{"compound": "a-Zn–Si–Sn–Ga–O (21.8 at.% Zn, 8.2 at.% Si, 7.8 at.% Sn, 3.3 at.% Ga and 58.8 at.% O)", "method": "r2SCAN with HSE06's shift", "remark": "a learned potential made the glass", "index of refraction at 633 nm": 1.884}
{"compound": "a-Sn–In–Zn–Hf–O (13.4 at.% Sn, 12.2 at.% In, 11.8 at.% Zn, 2 at.% Hf and 60.7 at.% O)", "method": "r2SCAN with HSE06's shift", "remark": "a learned potential made the glass", "index of refraction at 633 nm": 2.092}
{"compound": "a-In–Hf–Ga–O (18.9 at.% In, 10.6 at.% Hf, 8.3 at.% Ga and 62.1 at.% O)", "method": "r2SCAN with HSE06's shift", "remark": "a learned potential made the glass", "index of refraction at 633 nm": 2.037}